formula	space group	functional	total moment μ_tot [μB per formula unit]
monoclinic CuAuTe4	No. 13	r²SCAN+rVV10	0.00
tetragonal MgBeSiO4	No. 82	r²SCAN	0.00